{"compound": "As2TeSeI2", "space_group": "Pm", "method": "HSE06", "calculated smallest direct band-gap energy E_g,dir [eV]": 1.55, "calculated band gap in the presence of spin-orbit coupling [eV]": 1.29, "calculated E_g^dir (with SOC) [eV]": 1.41}